DFT results

KNa2Ag2Cl5 (space group I4/mmm); r²SCAN; net moment 0.00 μB/atom
RbLi3TiSe4 (space group P-43m); r2SCAN+rVV10; density 2.93 g/cm³; cohesive energy 3.75 eV/atom
ordered W0.5Mo0.5Si2 (space group Cmmm); PET-MAD-S 1.6 (machine-learned potential); lowest optical phonon at the zone centre (negative if imaginary) 196.0 cm⁻¹
rock-salt NaBr (space group Fm-3m); PBE; bulk modulus 19 GPa; vs experiment: bulk modulus 19.6 GPa (adiabatic)
half-Heusler LiMgAs; PBEsol; lattice constant a 6.153 Å; density 3.026 g/cm³; mean distance to the nearest neighbour 2.665 Å; mean distance from Mg to its 4 nearest neighbours 2.665 Å; vs experiment: a = 6.181 Å (MgAgAs type)
Ti2NbAs (space group P42/mmc); r²SCAN; volume 16.1 Å³/atom
NaGeAsO5 (space group P1); r²SCAN; energy of formation -1.67 eV/atom
PaNiP (space group P6_3/mmc); r²SCAN; density 10.61 g/cm³; cohesive energy 5.97 eV/atom; states at Fermi level 0.35 per eV per atom
LiV2OF7 (space group Imm2); r2SCAN+U (remark: the magnetic order is undecided); largest atomic moment 0.78 μB; magnetisation 0.18 T; lead of parallel spins over the best other order 0.0 meV per magnetic atom
K3Ba3AsP2 (space group P-62m); r2SCAN+rVV10; energy of formation -0.88 eV/atom
BaCuGe (space group P6_3/mmc); r²SCAN; bulk modulus 51 GPa
K2Te3 (space group Immm), gap: HSE06, wavelength: 589, thickness: 500; r²SCAN; computed Kane energy of the transition across the least direct gap 0.00 eV